First-principles data

Formula  Space group  experiment  Method  Remark  Result
CoW(PO4)2  P21/m, no. 11  -  r2SCAN+U  -  ΔE_hull 56 meV per atom; density ρ 5.05 g/cm^3
Rb3LaAc2Te6  C2/m, no. 12  -  r2SCAN+rVV10  -  ΔE_hull 2 meV per atom; cohesive energy (E_coh) 4.21 eV/atom; density ρ 5.31 g/cm^3; formation energy E_f calculated with spin–orbit coupling (SOC) -1.749 eV/atom
CsRb2K3Cl6  C2/m  -  r2SCAN+rVV10  -  ΔE_hull 17 meV per atom; cohesive energy (E_coh) 3.37 eV/atom; density ρ 2.61 g/cm^3
BaSn(AsO4)2  P-3, no. 147  -  DFT (r2SCAN)  -  ΔE_hull 14 meV per atom; cohesive energy (E_coh) 4.72 eV/atom; density ρ 5.02 g/cm^3; formation energy E_f calculated with spin–orbit coupling (SOC) -1.903 eV/atom
NaMoTeO6  P-31c  -  DFT (r2SCAN)  -  ΔE_hull 113 meV per atom; cohesive energy (E_coh) 4.51 eV/atom; density ρ 4.66 g/cm^3; formation energy E_f calculated with spin–orbit coupling (SOC) -1.616 eV/atom
Cs2Ho2HfS6  C2/m, no. 12  -  r2SCAN+rVV10  4f levels left out  ΔE_hull 0.0 meV per atom; density ρ 5.02 g/cm^3; formation energy E_f calculated with spin–orbit coupling (SOC) -2.098 eV/atom
stephanite (Ag5SbS4)  -  density = 6.26 g/cm³ (stephanite)  DFT (r2SCAN)  -  ΔE_hull 8 meV per atom; cohesive energy (E_coh) 3.05 eV/atom; density ρ 6.17 g/cm^3; formation energy E_f calculated with spin–orbit coupling (SOC) -0.178 eV/atom
La2Ti2O5Se2  C2/m, no. 12  -  DFT (r2SCAN)  -  ΔE_hull 42 meV per atom; cohesive energy (E_coh) 6.41 eV/atom; density ρ 5.36 g/cm^3
SrCu2(BO3)2  I-42m, no. 121  density = 4.1 g/cm³ (tetragonal)  r2SCAN+U  -  ΔE_hull 23 meV per atom; density ρ 4.08 g/cm^3
PbCd5Cl12  C2/m, no. 12  -  r2SCAN+rVV10  -  ΔE_hull 25 meV per atom; cohesive energy (E_coh) 2.83 eV/atom; density ρ 4.31 g/cm^3; formation energy E_f calculated with spin–orbit coupling (SOC) -1.391 eV/atom
Ba2FePdO6  Fm-3m  -  r2SCAN+U  -  ΔE_hull 78 meV per atom; density ρ 6.84 g/cm^3
AgCuF3  P21/c, no. 14  -  r2SCAN+U  -  ΔE_hull 0.0 meV per atom; density ρ 6.01 g/cm^3
RbCd4AsP2  R-3m, no. 166  -  r2SCAN+rVV10  -  ΔE_hull 0.0 meV per atom; cohesive energy (E_coh) 2.34 eV/atom; density ρ 5.47 g/cm^3
CoAl3O6  R3, no. 146  -  r2SCAN+U  -  ΔE_hull 23 meV per atom; density ρ 4.60 g/cm^3
Cs3UPu2S6  C2/m, no. 12  -  r2SCAN+rVV10  -  ΔE_hull 0.0 meV per atom; cohesive energy (E_coh) 4.75 eV/atom; density ρ 6.04 g/cm^3
K2EuF6  Immm  -  DFT (r2SCAN)  -  ΔE_hull 0.0 meV per atom; cohesive energy (E_coh) 4.17 eV/atom; density ρ 3.83 g/cm^3
SnW2O8  P2/c  -  DFT (r2SCAN)  -  ΔE_hull 67 meV per atom; cohesive energy (E_coh) 5.94 eV/atom; density ρ 7.54 g/cm^3; formation energy E_f calculated with spin–orbit coupling (SOC) -2.112 eV/atom
TbYNBr3  C2/m, no. 12  -  r2SCAN+rVV10  4f levels left out  ΔE_hull 8 meV per atom; density ρ 5.45 g/cm^3
Cs5BrF4  C2/m  -  r2SCAN+rVV10  -  ΔE_hull 50 meV per atom; cohesive energy (E_coh) 3.59 eV/atom; density ρ 4.53 g/cm^3
AsN2H6  P-1, no. 2  -  r2SCAN+rVV10  -  ΔE_hull 63 meV per atom; cohesive energy (E_coh) 3.22 eV/atom; density ρ 1.93 g/cm^3
Na3YNp2Se6  C2/m, no. 12  -  r2SCAN+rVV10  -  ΔE_hull 1 meV per atom; cohesive energy (E_coh) 4.63 eV/atom; density ρ 5.85 g/cm^3; formation energy E_f calculated with spin–orbit coupling (SOC) -1.756 eV/atom
Hf2CoRhBi2  Pm, no. 6  -  DFT (r2SCAN)  -  ΔE_hull 10 meV per atom; cohesive energy (E_coh) 5.10 eV/atom; density ρ 12.62 g/cm^3; formation energy E_f calculated with spin–orbit coupling (SOC) -0.472 eV/atom
RbDyZnTe3  Cmcm, no. 63  -  r2SCAN+rVV10  4f levels left out  ΔE_hull 0.0 meV per atom; density ρ 5.73 g/cm^3; formation energy E_f calculated with spin–orbit coupling (SOC) -1.269 eV/atom
Cu2GeSe3  Cmc21, no. 36  Cu2GeSe3 (tetragonal): density = 5.57 g/cm³ (directly measured)  DFT (r2SCAN)  -  ΔE_hull 23 meV per atom; cohesive energy (E_coh) 3.49 eV/atom; density ρ 5.60 g/cm^3